According to r²SCAN+rVV10, rhombohedral Ga₂O₃(0001) on orthorhombic RuP₂(010) has an ideal work of separation of 0.54 J/m², a minimum interfacial distance of 1.64 angstrom and an interfacial dipole shift of -1.61 eV.
At the r2SCAN level, the (20-1) face of beta-Ga₂O₃ (C2/m, No. 12) (top layer a half-occupied layer of Ga, then 2 O) shows a change in distance of the outermost Ga atoms from the slab midplane on relaxation of -1.26 angstrom.
At the r2SCAN level, Ag3Au7Sn2 (P2/m) shows a mean Ag Bader volume of 17.0 Å^3, a mean Au Bader volume of 20.9 Å^3 and a mean Sn Bader volume of 20.3 Å^3.
At the sX-LDA level, orthorhombic Ga₃PAsSb (Imm2, No. 44) shows a calculated electronic band gap of 0.70 eV.
At the r²SCAN with HSE06 band edges level, a N_O center in triclinic Na₄PbO₄ (P-1, No. 2) (2i site at (0.34, 0.35, 0.97)) shows a number of unpaired electrons per defect of charge +2 of 1, a number of unpaired electrons per defect of charge +1 of 2 and a number of unpaired electrons per defect of charge 0 of 1.
At the DD-RSH-CAM level, a Vac_O center in monoclinic Sr₂YTaO₆ (P2₁/c, No. 14) (atomic position 4e: 0.18, 0.02, 0.27) (remark: further charges may be stable) shows a (2+/+) thermodynamic transition level above the valence band edge of 4.44 eV, a (2+/+) thermodynamic transition level below the conduction band edge of 2.45 eV, a (+/0) thermodynamic transition level above the valence band edge of 5.37 eV and a (+/0) thermodynamic transition level below the conduction band edge of 1.52 eV.
According to r²SCAN+rVV10 with HSE06 band edges, a Hg_In center in rhombohedral HgIn₄P₄S (R3m, No. 160) (Wyckoff 3a (0, 0, 0.6), at the chemical potential limit that most favors the defect) has a defect formation energy at mid-gap of 0.86 eV.
According to r²SCAN+rVV10, orthorhombic SrTeS₃ (P2₁2₁2₁, No. 19) has a minimum Te–S interatomic distance of 2.39 angstrom and a minimum Sr–S interatomic distance of 3.00 angstrom.
According to r2SCAN, tetragonal Ca₂Pd₄AgSb₃ (P-4m2, No. 115) has a single-crystal elastic constant C11 of 115 GPa, a single-crystal elastic constant C12 of 57.5 GPa, a single-crystal elastic constant C13 of 88.2 GPa, a single-crystal elastic constant C33 of 128 GPa, a single-crystal elastic constant C44 of 11.3 GPa and a single-crystal elastic constant C66 of 12.5 GPa.
At the r2SCAN level, tetragonal Zr₂TiIn (P4/mmm, No. 123) shows a single-crystal elastic constant C11 of 125 GPa, a single-crystal elastic constant C12 of 65.4 GPa, a single-crystal elastic constant C13 of 88.0 GPa, a single-crystal elastic constant C33 of 128 GPa, a single-crystal elastic constant C44 of 77.6 GPa and a single-crystal elastic constant C66 of 50.5 GPa.
According to r²SCAN+rVV10, a-Hf–Zr–Al–O–N (17.4 at.% Hf, 14.8 at.% Zr, 4.8 at.% Al, 45.3 at.% O and 17.6 at.% N) (remark: a learned potential made the glass) has a density ρ of 7.313 g/cm³, a tensile modulus of 149.995 GPa, an average cation coordination of 5.864, a mean bond length of 2.105 angstrom and an energy of formation of -3.035 eV per atom.
At the r2SCAN level, orthorhombic LaCoRu₂B₂ (Cmmm, No. 65) shows a formation energy of -0.40 eV per atom.
According to r²SCAN+rVV10, monoclinic Ba₃SnSi₃Se (Cc, No. 9) has a formation energy of -0.98 eV per atom.
At the r²SCAN+rVV10 level, monoclinic Y₃PTe₂ (C2/m, No. 12) shows a Te 5p-band center vs. EF (occupied states) of -4.17 eV.
According to r2SCAN, tetragonal La₈RhAu₅ (I-4, No. 82) has a DOS at the Fermi level (SOC included) of 1.15 per eV per atom.
According to r²SCAN shifted to the HSE06 gap, monoclinic Cm₂O₂(SO₄) (C2/c, No. 15) has a refractive index n (λ → ∞) of 1.90, an ε∞ of 3.63, a refractive index n (λ = 589 nm) of 1.93, a long-wavelength birefringence of 0.044, a birefringence at 589 nm of 0.048 and a reciprocal dispersive power of 59.
According to r2SCAN, a Mg/GaN(10-10) Schottky junction has an interfacial energy γ of -0.05 J/m².
At the r2SCAN level, cubic FeH₃ (Pm-3m, No. 221) shows an unscreened plasma energy of the conduction electrons of 5.35 eV, a lowest plasmon energy of 22.41 eV, a −Re(ε)/Im(ε) at a wavelength of 633 nm of 0.22, a total solar absorptance of an opaque surface of 45 %, a luminous transmittance T_lum for a 10 nm thin film of 41 % and an absorptive part ε2 of the interband dielectric function averaged from 800 to 2500 nm of 23.
At the r²SCAN+U shifted to the HSE06 gap level, orthorhombic LiFePtO₄ (Imma, No. 74) shows a calculated absorption onset relative to the band gap of 0.13 eV, a photon energy hν at the 10 per micron onset of direct absorption of 3.99 eV, a direct contribution to the absorption coefficient at 589 nm of 0.00 per μm and a limiting efficiency of a 0.5-micrometre-thick solar cell based on the direct absorption spectrum of 5.0 %.
At the r²SCAN+rVV10 level, triclinic La₂ZnRhSe₆ (P1, No. 1) shows a density ρ of 6.36 g/cm³, an energy relative to competing phases of 68 meV/atom and a cohesive energy of 4.65 eV per atom.
According to r2SCAN, hexagonal Zr₅CoBi₃ (P6₃/mcm, No. 193) has a single-crystal elastic constant C11 of 187 GPa, a single-crystal elastic constant C12 of 73.8 GPa, a single-crystal elastic constant C13 of 56.5 GPa, a single-crystal elastic constant C33 of 207 GPa and a single-crystal elastic constant C44 of 52.8 GPa.
According to r²SCAN shifted to the HSE06 gap, monoclinic Ga₆Cr₄Se₁₅ (Cm, No. 8) has a RI (λ = 589 nm, ⊥ ab plane) of 3.08, a na(589 nm) of 3.34 and a nb(589 nm) of 3.44.
According to PET-OMAD-S (machine-learned potential), tetragonal B₃N₂As (I-4m2, No. 119) (uniaxially strained by -3.6% along [001], zero transverse strain) has an E(ε) − E(0) of 17.08 meV/atom and a uniaxial tensile stress (negative in compression) of -18.44 GPa.
At the r2SCAN level, NbSb3O8 (Pc) shows a single-crystal elastic constant C46 of 0.0 GPa.
At the r2SCAN level, tetragonal TaSiP (P4/nmm, No. 129) shows a density ρ of 8.81 g/cm³, an energy relative to competing phases of 28 meV/atom, a cohesive energy of 5.99 eV per atom and a N(EF) of 0.23 per eV per atom.
At the LDA level, In3AlAs4 (P3m1) (remark: doubtful: the gap is so narrow that the bands may be crossed or inverted) shows a calculated smallest direct gap of 0.082 eV.
According to r2SCAN, trigonal AgZn₇Al₄ (P-3m1, No. 164) has an EFG Vzz (Ag) of 2.31 ×10²¹ V/m² and a quadrupole asymmetry parameter for silver of 0.00.
At the HISS level, orthorhombic Ca₂PdZn₂ (Immm, No. 71) shows a DOS near EF (about ±0.2 eV) of 0.411 states/eV per atom.
According to r2SCAN, hexagonal close-packed Ru (remark: without LO-TO splitting) has a highest-frequency Γ mode without LO–TO splitting of 260 cm^-1.
According to r²SCAN+rVV10, tetragonal RbBa₄P₃O (I4/mcm, No. 140) has an electron effective mass m* of 1.10 m0.
According to PBEsol, orthorhombic CaCuGa (Pnma, No. 62) has a calculated electronic band gap of 0.00 eV.
At the r2SCAN level, EuB2H6 (C2/m) shows an effective mass of electrons along the crystallographic b axis of 0.43 m0, an electron effective mass at 16° from the c axis of 0.56 m0 and an electron mass in a direction 16° away from the perpendicular to the b–c plane of 1.2 m0.